Simulation summary

Task: estimate the DFT-HSE06 result for akimotoite (MgSiO3).
Answer: calculated smallest direct band-gap energy Eg,dir 8.25 eV
Experiment gives MgSiO3 (enstatite, Pbca) a band gap of 8.8 eV (300 K, normal-incidence specular reflectance).

Q: What does DFT-HSE06 give for CsYbI3 in Pnma?
A: The calculated smallest direct band-gap energy Eg,dir is 3.43 eV.

Q: What does DFT-r2SCAN give for tetragonal ZnB2O4 in I-4, tetragonal?
A: The calculated smallest direct band-gap energy Eg,dir is 6.03 eV.

Q: What does DFT-HSE06 give for monoclinic CsAsO2 in Pc, monoclinic?
A: The calculated smallest direct band-gap energy Eg,dir is 4.64 eV.

Task: estimate the DFT-HSE06 result for K3AsTe4 in Pnma.
Answer: calculated smallest direct band-gap energy Eg,dir 1.10 eV

Q: What does r2SCANh give for orthorhombic Cs3TaS4 in Pnma, orthorhombic?
A: The calculated smallest direct band-gap energy Eg,dir is 3.94 eV, the volumetric mass density is 4.00 g cm⁻³ and the decomposition energy ΔEd (compound minus competing phases) is -227 meV atom⁻¹.

Task: estimate the DFT-r2SCAN result for Hg2Zn2OF6 in Fd-3m.
Answer: calculated smallest direct band-gap energy Eg,dir 1.33 eV

Task: estimate the DFT-HSE06 result for monoclinic Mg3Ga2O6 in C2/m, monoclinic.
Answer: calculated smallest direct band-gap energy Eg,dir 5.41 eV, volumetric mass density 4.75 g cm⁻³ and decomposition energy ΔEd (compound minus competing phases) 103 meV atom⁻¹

Q: What does DFT-HSE06 give for wurtzite-stannite Cu2MgSiS4?
A: The calculated smallest direct band-gap energy Eg,dir is 3.07 eV.
Experimentally, it has a band gap of 3.2 eV (orthorhombic).

Task: estimate the DFT-HSE06 result for trigonal GeICl in P3m1, trigonal.
Answer: calculated smallest direct band-gap energy Eg,dir 3.17 eV

Q: What does DFT-HSE06 give for rhombohedral LuBiCd2O6 in R-3, rhombohedral?
A: The calculated smallest direct band-gap energy Eg,dir is 2.60 eV.

Task: estimate the DFT-HSE06 result for rhombohedral KNa2Cu3Sb2 in R-3m, rhombohedral.
Answer: calculated smallest direct band-gap energy Eg,dir 1.12 eV